Task: estimate the HSE06 result for conduction-band electrons in HoNiBi [F4̄3m, #216].
Answer: Seebeck coefficient at 300 K (doping 1e+18 per cm³) -544 μV/K, Seebeck coefficient at 300 K (doping 1e+19 per cm³) -374 μV/K, Seebeck coefficient at 300 K (doping 1e+20 per cm³) -182 μV/K and Seebeck coefficient at 300 K (doping 1e+21 per cm³) -44 μV/K

Q: What does r²SCAN + spin-orbit coupling give for conduction-band electrons in Sr₃Ga₄O₉ [P1̄, #2]?
A: The Seebeck coefficient at 300 K (doping 1e+18 per cm³) is -370 μV/K, the Seebeck coefficient at 300 K (doping 1e+19 per cm³) is -183 μV/K and the Seebeck coefficient at 300 K (doping 1e+20 per cm³) is -54 μV/K.

Q: What does r²SCAN + spin-orbit coupling give for holes in SrBiO3 [R3] (remark: The holes are so heavy that they may hop rather than move in bands, which the calculation assumes)?
A: The Seebeck coefficient at 300 K (doping 1e+18 per cm³) is 841 μV/K, the Seebeck coefficient at 300 K (doping 1e+19 per cm³) is 643 μV/K, the Seebeck coefficient at 300 K (doping 1e+20 per cm³) is 444 μV/K and the Seebeck coefficient at 300 K (doping 1e+21 per cm³) is 242 μV/K.

Q: What does HSE06 + spin-orbit coupling give for holes in AgBS2 [R3c]?
A: The Seebeck coefficient at 300 K (doping 1e+18 per cm³) is 614 μV/K, the Seebeck coefficient at 300 K (doping 1e+19 per cm³) is 416 μV/K, the Seebeck coefficient at 300 K (doping 1e+20 per cm³) is 219 μV/K and the Seebeck coefficient at 300 K (doping 1e+21 per cm³) is 58 μV/K.